DFT results

[DFT (r2SCAN)] TlS (Fm-3m), (210) surface (remark: perhaps lowered by a distortion): surface energy = 0.18 J/m2
[DFT (r2SCAN)] rhombohedral rubidium cadmium phosphide (RbCd4P3) (R-3m), (0001) slab: surface energy = 0.42 J/m2
[mBEEF] tetragonal TiNb2Mn3 intermetallic (P4/mmm), (110) slab, 6.4 Å film (remark: doubtful: it includes the strain energy of another functional's geometry): surface energy = 2.51 J/m2
[DFT (PBEsol)] Cu8Si (I4/mmm), (100) surface, 15.0 Å film: surface energy = 1.80 J/m2
[DFT (r2SCAN)] tetragonal silver magnesium aluminum sulfide (AgMg2AlS4) (I-42m), (110) slab: surface energy = 0.64 J/m2
[r²SCAN+SOC] monoclinic Sr6GeN2(010) surface (C2/m), 10.5 Å film (remark: doubtful: it includes the strain energy of another functional's geometry): surface energy = 0.45 J/m2
[hybrid DFT (HSE06)] TaWGe (P-62m), (10-10) surface, 6.1 Å film (remark: doubtful: it includes the strain energy of another functional's geometry): surface energy = 2.64 J/m2
[r²SCAN+rVV10] monoclinic thallium holmium sulfide (Tl3HoS3) (P21/m), (001) slab: surface energy = 0.19 J/m2
[r²SCAN+rVV10] rhombohedral ScHfMnCo3 intermetallic (R3m), (21-31) slab: surface energy = 2.55 J/m2
[DFT (r2SCAN)] trigonal Sr9O6N2(11-20) surface (P-31m): surface energy = 0.82 J/m2
[DFT (r2SCAN)] tetragonal ReTaZnON3(211) surface (P-4m2): surface energy = 1.68 J/m2
[DFT (r2SCAN)] orthorhombic CoNiBe2 intermetallic (Pmc21), (112) slab: surface energy = 2.57 J/m2